{"formula": "MgSc₄Zr", "sg": "P4/mmm, no. 123", "case": "Lu atom occupying a Sc lattice site (next to 8 Sc and 4 Zr), substitution level 1/16", "xc": "r2SCAN+SOC", "substitution energy [eV]": 0.07}
{"formula": "SnGe₂", "sg": "Cm, no. 8", "case": "Sb atom occupying a Ge lattice site (site 6 of 8), substitution level 1/24", "xc": "PBEsol", "substitution energy [eV]": 0.46}